[DFT-PBEsol] Zr2MnVPt4 [#65] (remark: doubtful): lowest optical-branch frequency at the BZ center (negative for an imaginary mode) = 83.17 cm⁻¹
[DFT (r2SCAN)] VRh [Pmma]: lowest optical-branch frequency at the BZ center (negative for an imaginary mode) = 30.09 cm⁻¹
[PET-OMat-S (machine-learned potential)] MnP-type tungsten phosphide, -2% biaxial strain in the (010) plane: lowest optical-branch frequency at the BZ center (negative for an imaginary mode) = 124.9 cm⁻¹
[DFT (r2SCAN)] Y6BiO12 [#148], -2.4% uniaxial strain along [0001]: lowest optical-branch frequency at the BZ center (negative for an imaginary mode) = 126.8 cm⁻¹
[PET-MAD-S 1.6 (machine-learned potential)] KHBr2 [#140]: lowest optical-branch frequency at the BZ center (negative for an imaginary mode) = 38.93 cm⁻¹
[DFT-PBEsol] La2AgIn3 [#156], at 3 GPa: lowest optical-branch frequency at the BZ center (negative for an imaginary mode) = 81.80 cm⁻¹
[hybrid DFT (HSE06)] Ti3Cr2 [#166], on the lattice of Ti3Mo2: lowest optical-branch frequency at the BZ center (negative for an imaginary mode) = -72.36 cm⁻¹
[HSE06+D3(BJ)] zirconium ditelluride (ZrTe2) [#166], at 4.5 GPa: lowest optical-branch frequency at the BZ center (negative for an imaginary mode) = 108.9 cm⁻¹